Hf3Zr3CrBi2 (P-62m, no. 189) | r²SCAN+SOC | E_MCA -0.22 meV per magnetic atom | spin contribution to the magnetization 0.15 T